Q: What does r²SCAN give for BaCuBSe3 (P21/c)?
A: The net magnetic moment is 0.00 μB per formula unit.

Task: estimate the r²SCAN+U result for KNa₂BaFeTi₃Si₄O₁₈ (P1).
Answer: total magnetic moment per formula unit 0.00 μB

Task: estimate the r²SCAN+rVV10 result for Ti₂O₃F (C2/m).
Answer: total magnetic moment per formula unit 0.00 μB

Task: estimate the GGA-PBEsol result for CuRhF₆ (P-3) (remark: doubtful; another spin order may be lower).
Answer: net magnetisation per formula unit 0.67 Bohr magnetons

Q: What does r²SCAN+rVV10 give for FeC₂N₂O₂ (C2/m) (remark: another spin order may be lower)?
A: The magnetic moment is 4.00 μB/formula unit.

Task: estimate the HSE result for NaZn₂InTe₄ (I-42m).
Answer: net magnetic moment 0.00 μB/formula unit

Q: What does r²SCAN+rVV10 give for BaCaCdSb₂ (Cmc2₁)?
A: The net magnetisation per formula unit is 0.00 Bohr magnetons.

Q: What does r²SCAN give for Nb₃MoO₈ (Cm)?
A: The total magnetic moment is 2.22 μB per formula unit.